crystal, space group, system, method, remark, result, experiment
Li5RuO6, No. 12, -, r2SCAN, -, Drude plasma energy ħΩ_p 1.09 eV; square root of the mean-square Fermi velocity 1.14 ×10⁵ m/s; bulk resistivity × electron mean free path 52.2 ×10⁻¹⁶ Ω m²; smallest principal plasma frequency 0.99 eV; maximum Drude plasma frequency 1.14 eV; ρλ along the most favorable axis 48.8 ×10⁻¹⁶ Ω m², -
In2Se5, C2/m, -, r²SCAN+rVV10, -, net magnetic moment μ 0.00 μB/atom, -
Mn7Fe(PO4)12, No. 1, -, r²SCAN+U, -, Mn 3d PDOS at EF (states/eV/Mn atom) 0.11; Fe 3d PDOS at EF (states/eV/Fe atom) 0.059; P 3p PDOS at EF (states/eV/P atom) 0.004; O 2p PDOS at EF (states/eV/O atom) 0.44, -
"β-In0.5Ga1.5O3/β-Al0.25In0.5Ga1.25O3 heterojunction, pseudomorphic on β-In0.5Ga1.5O3(−201)", -, -, a dielectric-dependent hybrid with spin–orbit coupling, -, band offset CBM(β-Al0.25In0.5Ga1.25O3) − CBM(β-In0.5Ga1.5O3) 0.143 eV; calculated bandgap of β-In0.5Ga1.5O3 4.421 eV; calculated bandgap of β-Al0.25In0.5Ga1.25O3 4.506 eV, -
Mg2GdAg, No. 139, at 1.5 GPa, vdW-DF2, -, calculated bandgap energy 0.00 eV, -
CoIr3, I4/mmm, on the lattice of CoPt3, PBEsol+DMFT, -, maximum PM-phase persistent d-shell moment 0.671 Bohr magnetons; largest instantaneous d-electron local moment 1.631 Bohr magnetons; quasiparticle mass renormalisation 1.457, -
Hf3Si, No. 139, "neutral Hf monovacancy (V_{Hf}) (site 2 of 2), 36-atom cell", vdW-DF-C09, -, electronic density of states near the Fermi level (within about 0.4 eV) 0.860 states/eV per atom, -
GePS, Pnna, at 300 K, r²SCAN+rVV10, -, grain-interior phonon thermal conductivity parallel to a at 100 nm grain size 5.8 W m⁻¹ K⁻¹; b-axis lattice thermal conductivity of a single 100 nm grain 6.8 W m⁻¹ K⁻¹; lattice contribution to the thermal conductivity along c within one grain of size 100 nm 0.65 W m⁻¹ K⁻¹, -
LiWO3, C2/m, -, r²SCAN+U, -, energy above the hull (EAH) 58 meV per atom; volumetric mass density 7.00 g/cc, -
TiVGeC, No. 186, -, r²SCAN with spin–orbit coupling, -, net spin magnetization 0.13 T, -
SbGa3P2As2, No. 8, -, LDA, -, volume per atom 21.8 Å³/atom, -
Ba3Pt4Al4, No. 63, -, r2SCAN, -, DOS at EF with SOC 0.47 per eV per atom, -
Cd3HgSb4As4, No. 160, +3% biaxial strain in the (0001) plane, CHGNet 0.3.0 (machine-learned potential), doubtful: it relaxed to a cell whose proportions differ from the given one's by over 8%, lowest q = 0 optical phonon frequency ν_opt (minus sign if imaginary) -37.83 cm⁻¹, -
LiBaP, No. 194, -, "a model fitted to full electron-phonon transport (PBEsol, on bands fitted to HSE06's)", -, "optimized power factor S²σ for electron doping (directional mean, model calibrated on full matrix elements) 14 μW/(cm K²)", -
cubic elpasolite Cs2KMnF6, -, -, AM05, -, m_spin(Mn) 3.15 Bohr magnetons, -
KBaSb, No. 216, -, AM05, doubtful, mh* (harmonic average over directions) 1.115 mₑ, -
Co2MnAl, No. 123, -, LDA (VWN), -, net magnetic moment μ 1.01 μB/atom, "Co2MnAl (L2_1 Heusler, Fm-3m): saturation moment per atom 1.01 μB"
Y2Rh3Ga, No. 166, -, r2SCAN, -, mean surface energy of the equilibrium morphology 1.63 J/m²; area fraction of the dominant facet family in the Wulff shape 18 %; equilibrium morphology flatness 1; Wulff shape elongation 1.03; sphericity of the Wulff shape 0.98; 5 nm particle formation energy -0.683 eV/atom, -
BaNi2P4 (112) surface, No. 71, no spin, r2SCAN, -, surface energy 0.68 J/m², -
NaSrRu2O6, No. 26, "neutral Sr on the Na site (Sr_{Na}), 40-atom cell", PBEsol, doubtful, degree of spin polarisation around EF 5.98 %, -
film of PbI2(0001) [4H polytype] on CuInS2(110), -, -, r²SCAN+rVV10, -, work of separation 0.219 J/m²; shortest distance across the interface 3.31 Å; interface dipole -0.449 eV, -
MgLi2SnS4, No. 121, -, MACE-MPA-0 (machine-learned potential), -, B0 37 GPa, -
KLiPuO3, No. 11, -, r²SCAN+U, -, shortest Li–O bond length 1.88 Å; shortest Pu–O bond length 2.13 Å; shortest K–O bond length 2.81 Å, -
CuSn2Sb3, No. 9, -, r2SCAN, -, B0 49 GPa, -
Y2Cu3AuGa4, No. 115, -, r2SCAN, "metallic, and in good metals electrons carry most of the heat", K/G 2.77; longitudinal speed of sound 4.41 km/s; transverse speed of sound 2.18 km/s; Debye sound velocity vD 2.44 km/s; Debye temperature (ΘD) 281 K; minimum lattice thermal conductivity 0.73 W m⁻¹ K⁻¹, -
SrPdPt2O6, No. 65, -, r2SCAN, -, one-dimensional rms displacement of Sr atoms at 298 K 0.080 Å; one-dimensional rms displacement of Pd atoms at 298 K 0.060 Å; one-dimensional rms displacement of Pt atoms at 298 K 0.052 Å; one-dimensional rms displacement of O atoms at 298 K 0.071 Å, -
Pt9In2Ga, No. 123, -, r2SCAN, -, unscreened Drude plasma energy 4.17 eV; minimum unscreened plasma energy over polarizations 3.54 eV; lowest plasmon excitation energy 22.94 eV; solar absorptivity of the opaque material 39 %; visible transmittance T_vis at a film thickness of 10 nm 11 %; width of the hyperbolic frequency range 0.00 eV, -
La2Fe3, No. 164, -, r²SCAN+rVV10, -, 5d-projected electron count per La site in the occupied bands 2.4; band center ε_5d − EF of occupied La states -1.53 eV; 4f-projected electron count per La site in the occupied bands 0.1; band center ε_4f − EF of occupied La states -1.33 eV; 3d-projected electron count per Fe site in the occupied bands 6.7; band center ε_3d − EF of occupied Fe states -2.43 eV, -
Y2Ga7 (20-21) surface, No. 164, -, r2SCAN, -, vacuum work function 3.89 eV, -
CeWO4Cl, No. 7, -, PBE, -, enthalpy of formation -2.57 eV/atom, -
Co2NiCu, No. 99, -, r2SCAN, -, real relative permittivity (n² − k²) at 633 nm -13; imaginary part of the dielectric function at 633 nm 16, -
CdHg3S3Te, No. 160, -, N12, -, B0 50 GPa, -